We ran TPSS on vacancy-ordered double perovskite cesium hexachloroplatinate (space group Fm-3m, #225) and found that its cell volume is 1208 Å³ and its number of formula units Z is 4. We ran r²SCAN on VBGe2 (space group P3m1, #156) and found that its cell volume (4 atoms) is 61.17 Å³ and its volume per atom is 15.29 Å³. We ran PET-OMat-S (machine-learned potential) on GeMo3C3Sn (space group Amm2, #38) and found that its cell volume (Z = 2) is 254.8 Å³ and its volume per atom is 15.93 Å³. We ran r²SCAN on CsRbPbZn2S4 (space group Cm) and found that its cell volume (Z = 2) is 489.2 Å³.